Ti₆PdBi [Pm3̄], germanium substitutional on bismuth (Ge_Bi), on 1 of 4 sublattice sites by PET-OMAD-S (machine-learned potential) => substitutional energy -1.29 eV
PtNiAl₂ [I4̄m2], neutral antisite aluminum on the platinum sublattice (Al_Pt), 36-site supercell by DFT (PBEsol) => electronic DOS in a window of about ±0.4 eV centered on the Fermi energy 0.230 states/eV per atom
LiBr(100)/NaErS₂(101̄4) by r²SCAN+rVV10 => W_sep 0.784 J m⁻², shortest interfacial contact distance 2.52 Å, potential step due to the interface dipole 0.263 eV
Cu₂Au₅Zn₂ [C2/m] by r2SCAN meta-GGA => N(EF) with SOC 0.28 per eV per atom